Calculated properties

| formula | functional | remark | result |
|---|---|---|---|
| amorphous Al<sub>2</sub>O<sub>3</sub>–CaO–SiO<sub>2</sub> (35.1 mol% Al<sub>2</sub>O<sub>3</sub>, 47.3 mol% CaO, 17.6 mol% SiO<sub>2</sub>) | r2SCAN with HSE06's shift | a learned potential made the glass | computed optical band gap (Tauc) 5.635 eV; refractive index at 633 nm 1.669 |
| amorphous SnO<sub>2</sub>–SiO<sub>2</sub>–Ga<sub>2</sub>O<sub>3</sub> (58.9 mol% SnO<sub>2</sub>, 30 mol% SiO<sub>2</sub>, 11.1 mol% Ga<sub>2</sub>O<sub>3</sub>) | r2SCAN with HSE06's shift | a learned potential made the glass | computed optical band gap (Tauc) 3.074 eV; refractive index at 633 nm 1.866 |
| amorphous Hf61Ti17Nb12Ta10 oxide | r2SCAN with HSE06's shift | a learned potential made the glass | computed optical band gap (Tauc) 4.400 eV; refractive index at 633 nm 2.171 |
| amorphous Ge<sub>37</sub>Sb<sub>5</sub>Se<sub>58</sub> (at.%) | r2SCAN with HSE06's shift | a learned potential made the glass; this method failed a lab check: Tauc gap, between like materials | computed optical band gap (Tauc) 1.288 eV |
| amorphous Ge<sub>49</sub>Te<sub>33</sub>Se<sub>18</sub> (at.%) | r2SCAN with HSE06's shift | a learned potential made the glass; this method failed a lab check: Tauc gap, between like materials | computed optical band gap (Tauc) 0.487 eV |
| amorphous Al<sub>2</sub>O<sub>3</sub>–TiO<sub>2</sub>–HfO<sub>2</sub> (43.9 mol% Al<sub>2</sub>O<sub>3</sub>, 34.5 mol% TiO<sub>2</sub>, 21.6 mol% HfO<sub>2</sub>) | r2SCAN with HSE06's shift | a learned potential made the glass | computed optical band gap (Tauc) 4.418 eV; refractive index at 633 nm 1.968 |
| amorphous ZrO<sub>2</sub>–La<sub>2</sub>O<sub>3</sub> (68.4 mol% ZrO<sub>2</sub>, 31.6 mol% La<sub>2</sub>O<sub>3</sub>) | r2SCAN with HSE06's shift | a learned potential made the glass | computed optical band gap (Tauc) 5.272 eV; refractive index at 633 nm 2.099 |
| amorphous Al<sub>0.76</sub>Hf<sub>0.13</sub>Zr<sub>0.11</sub>O<sub>0.86</sub>N<sub>0.51</sub> | r2SCAN with HSE06's shift | a learned potential made the glass | computed optical band gap (Tauc) 3.912 eV; refractive index at 633 nm 2.004 |
| amorphous Si<sub>27</sub>As<sub>19</sub>Te<sub>31</sub>Se<sub>23</sub> (at.%) | r2SCAN with HSE06's shift | a learned potential made the glass; this method failed a lab check: Tauc gap, between like materials | computed optical band gap (Tauc) 1.270 eV |
| amorphous HfO<sub>2</sub>–Nb<sub>2</sub>O<sub>5</sub>–Al<sub>2</sub>O<sub>3</sub>–La<sub>2</sub>O<sub>3</sub> (68.4 mol% HfO<sub>2</sub>, 15.1 mol% Nb<sub>2</sub>O<sub>5</sub>, 9.2 mol% Al<sub>2</sub>O<sub>3</sub>, 7.2 mol% La<sub>2</sub>O<sub>3</sub>) | r2SCAN with HSE06's shift | a learned potential made the glass | computed optical band gap (Tauc) 4.66 eV; refractive index at 633 nm 2.058 |
| amorphous TiO<sub>2</sub>–Nb<sub>2</sub>O<sub>5</sub> (72.6 mol% TiO<sub>2</sub>, 27.4 mol% Nb<sub>2</sub>O<sub>5</sub>) | r2SCAN with HSE06's shift | a learned potential made the glass | computed optical band gap (Tauc) 4.085 eV; refractive index at 633 nm 2.316 |
| amorphous Ta<sub>2</sub>O<sub>5</sub>–HfO<sub>2</sub>–La<sub>2</sub>O<sub>3</sub> (51.6 mol% Ta<sub>2</sub>O<sub>5</sub>, 43.8 mol% HfO<sub>2</sub>, 4.7 mol% La<sub>2</sub>O<sub>3</sub>) | r2SCAN with HSE06's shift | a learned potential made the glass | computed optical band gap (Tauc) 4.75 eV; refractive index at 633 nm 2.101 |
| amorphous Si<sub>0.9</sub>Ca<sub>0.1</sub>O<sub>1.5</sub>N<sub>0.27</sub> | r2SCAN with HSE06's shift | a learned potential made the glass | computed optical band gap (Tauc) 5.96 eV; refractive index at 633 nm 1.591 |
| amorphous SiO<sub>2</sub>–B<sub>2</sub>O<sub>3</sub>–SrO (86.2 mol% SiO<sub>2</sub>, 6.4 mol% B<sub>2</sub>O<sub>3</sub>, 7.4 mol% SrO) | r2SCAN with HSE06's shift | a learned potential made the glass | computed optical band gap (Tauc) 7.261 eV; refractive index at 633 nm 1.462 |
| amorphous Ge<sub>12</sub>Te<sub>70</sub>Se<sub>18</sub> (at.%) | r2SCAN with HSE06's shift | a learned potential made the glass; this method failed a lab check: Tauc gap, between like materials | computed optical band gap (Tauc) 0.721 eV |
| amorphous B<sub>2</sub>O<sub>3</sub>–SiO<sub>2</sub>–Al<sub>2</sub>O<sub>3</sub>–TiO<sub>2</sub> (21.4 mol% B<sub>2</sub>O<sub>3</sub>, 35.9 mol% SiO<sub>2</sub>, 16.6 mol% Al<sub>2</sub>O<sub>3</sub>, 26.2 mol% TiO<sub>2</sub>) | r2SCAN with HSE06's shift | a learned potential made the glass | computed optical band gap (Tauc) 4.489 eV; refractive index at 633 nm 1.652 |